DFT results

* ordered Mg0.25Cd0.75Se (space group P-43m, #215): PET-OMAD-S (machine-learned potential) mean linear thermal expansion coefficient at 300 K 3.736 10⁻⁶/K, mean Grüneisen parameter at 300 K 0.388, heat capacity at constant pressure at 300 K 47.72 J/(mol K), entropy at 298.15 K 82.30 J/(mol K)
* PbRh3 (space group Fmmm, #69): PBEsol+DMFT electronic heat capacity coefficient γ 20.320 mJ/(mol K²)
* O6Pt3Zn (space group Cmmm, #65), element: Zn: r²SCAN, harmonic, at constant volume harmonic heat capacity at 298 K by r2SCAN 182 J/(mol K)
* Fe2Ni3 (space group C2/m, #12): r2SCAN energy above hull 41 meV/atom, cohesive energy 4.73 eV/atom, states at Fermi level 0.66 per eV per atom, unenhanced Sommerfeld coefficient 7.80 mJ/(mol K²), density 8.62 g/cm³
* B6Mg2Mo (space group P6/mmm, #191): r2SCAN energy above hull 0.0 meV/atom, cohesive energy 5.45 eV/atom, states at Fermi level 0.13 per eV per atom, unenhanced Sommerfeld coefficient 2.88 mJ/(mol K²), density 4.28 g/cm³
* NbSbZr (space group Pnma, #62): r2SCAN energy above hull 7 meV/atom, cohesive energy 5.51 eV/atom, states at Fermi level 0.45 per eV per atom, unenhanced Sommerfeld coefficient 3.21 mJ/(mol K²), density 8.08 g/cm³, formation energy with spin-orbit coupling -0.620 eV/atom
* CoIrSb2 (space group P-3m1, #164): r2SCAN energy above hull 179 meV/atom, cohesive energy 4.38 eV/atom, states at Fermi level 0.48 per eV per atom, unenhanced Sommerfeld coefficient 4.56 mJ/(mol K²), density 11.31 g/cm³, formation energy with spin-orbit coupling -0.134 eV/atom
* MgTi5 (space group P-6m2, #187): PBEsol+DMFT electronic heat capacity coefficient γ 13.662 mJ/(mol K²)
* Fe4CoNi7 (space group P-1): r2SCAN energy above hull 82 meV/atom, cohesive energy 4.72 eV/atom, states at Fermi level 0.61 per eV per atom, unenhanced Sommerfeld coefficient 17.2 mJ/(mol K²), density 8.71 g/cm³
* Ba6PdPtAu2 (space group R3): r2SCAN energy above hull 33 meV/atom, cohesive energy 3.52 eV/atom, states at Fermi level 0.47 per eV per atom, unenhanced Sommerfeld coefficient 11.0 mJ/(mol K²), density 6.04 g/cm³, formation energy with spin-orbit coupling -0.613 eV/atom
* MnRhSe4Ti (space group Cm, #8): r2SCAN energy above hull 39 meV/atom, cohesive energy 4.27 eV/atom, states at Fermi level 0.30 per eV per atom, unenhanced Sommerfeld coefficient 4.97 mJ/(mol K²), density 6.25 g/cm³
* PtSbSn (space group P2/m, #10): r2SCAN energy above hull 22 meV/atom, cohesive energy 4.30 eV/atom, states at Fermi level 0.46 per eV per atom, unenhanced Sommerfeld coefficient 3.24 mJ/(mol K²), density 10.17 g/cm³, formation energy with spin-orbit coupling -0.453 eV/atom
* Cr4CoNiB4 (space group Pmmm): PBEsol+DMFT electronic heat capacity coefficient γ 22.74 mJ/(mol K²)
* B2BaO6Rh (space group R-3, #148): r2SCAN vibrational entropy (50 K) 16 J/(mol K), vibrational entropy (100 K) 50 J/(mol K), vibrational entropy (200 K) 118 J/(mol K), vibrational entropy (298 K) 175 J/(mol K), vibrational entropy (600 K) 308 J/(mol K), vibrational entropy (1000 K) 423 J/(mol K)
* Ag2CuTe4V (space group P-42m, #111): r2SCAN mean linear thermal expansion coefficient at 300 K 13.39 10⁻⁶/K, mean Grüneisen parameter at 300 K 0.728, heat capacity at constant pressure at 300 K 193.20 J/(mol K), entropy at 298.15 K 337.52 J/(mol K)
* RhSbSc (space group Pnma, #62): r2SCAN energy above hull 61 meV/atom, cohesive energy 4.99 eV/atom, states at Fermi level 0.43 per eV per atom, unenhanced Sommerfeld coefficient 3.03 mJ/(mol K²), density 7.77 g/cm³, formation energy with spin-orbit coupling -0.985 eV/atom
* D022 NbPd3 (space group I4/mmm, #139), +3% isotropic strain within the (110) plane: PBEsol+DMFT electronic heat capacity coefficient γ 5.592 mJ/(mol K²)
* Fe9O10 (space group P-1): harmonic phonons (r²SCAN+U, with PBEsol+U's Born charges) vibrational entropy at 298 K by r2SCAN+U 395 J/(mol K), harmonic heat capacity at 298 K by r2SCAN+U 391 J/(mol K), lowest phonon among the waves that double the cell (negative if imaginary) by r2SCAN+U 77 cm⁻¹, ratio of the lowest phonon gap's upper edge to its lower (1 if there is no gap) by r2SCAN+U 1, highest phonon at Γ without the LO shift by r2SCAN+U 547 cm⁻¹, most imaginary phonon (negative, or 0 if there is none) by r2SCAN+U 0 cm⁻¹
* pyrochlore scandium pyrogermanate (Sc2Ge2O7): a learned potential, harmonic, on a structure that the potential relaxed and DFT didn't ratio of the lowest phonon gap's upper edge to its lower (1 if there is no gap) by a learned potential 1.12, zero-point energy by a learned potential 78.7 meV per atom, vibrational entropy at 298 K by a learned potential 169 J/(mol K)
* Ga2O6Sr3 (space group I4/mmm, #139): PBEsol lowest optical phonon at the zone centre (negative if imaginary) 84.53 cm⁻¹, mean electronic relative permittivity 4.203, mean linear thermal expansion coefficient at 300 K 13.37 10⁻⁶/K, mean Grüneisen parameter at 300 K 1.900, heat capacity at constant pressure at 300 K 236.1 J/(mol K), entropy at 298.15 K 266.0 J/(mol K)
* HfV2 (space group I4_1/amd, #141): PBEsol+DMFT at 600 K with a fixed double counting magnetic ions' share of the states at the poorer edge of the gap by DMFT, taken as 0 if there is no gap or a wide band sets it 0.00 %, electronic heat capacity coefficient by DMFT 21.6 mJ/(mol K²) [measured: HfV2 (Laves phase, Fd-3m): Sommerfeld coefficient = 65.1 mJ/(mol K²)]
* As4CrLa2Rh3 (space group P-4m2, #115): r2SCAN energy above hull 24 meV/atom, cohesive energy 4.92 eV/atom, states at Fermi level 0.44 per eV per atom, unenhanced Sommerfeld coefficient 10.4 mJ/(mol K²), density 8.23 g/cm³
* SeTe3TiZr (space group P3m1, #156): PBEsol+DMFT electronic heat capacity coefficient γ 3.924 mJ/(mol K²)
* AsBiGa2 (space group R3m, #160): r²SCAN+rVV10 energy above hull 79 meV/atom, cohesive energy 3.06 eV/atom, states at Fermi level 0.07 per eV per atom, unenhanced Sommerfeld coefficient 0.60 mJ/(mol K²), density 6.54 g/cm³, formation energy with spin-orbit coupling -0.128 eV/atom